DFT results

Within r2SCAN+U, K2Co(SeO4)2·2H2O in P-1 is found to have a largest spin moment within a sphere of 2.64 μB.
MnGeO in Imm2 was studied in r2SCAN, where its largest spin moment within a sphere equals 3.89 μB.
Within r2SCAN, Na3CoO2 in P42/mnm is found to have a largest spin moment within a sphere of 1.68 μB and a best other order less best altermagnet of -36 meV per magnetic atom.
Cs2Cu3ThF12 in C2 was studied in r2SCAN+U, where its largest spin moment within a sphere equals 0.81 μB.
Within r2SCAN, MnInCrS4 in Imma is found to have a largest spin moment within a sphere of 4.17 μB and a best other order less best altermagnet of -15 meV per magnetic atom.
K2U3N6 in C2/m was studied in r2SCAN, where its largest spin moment within a sphere equals 0.90 μB.
Within r2SCAN+rVV10, CoFeS2 in Aem2 is found to have a largest spin moment within a sphere of 3.08 μB.
Within r2SCAN+U, NaInPu2Cl8 in P2/m is found to have a largest spin moment within a sphere of 4.70 μB.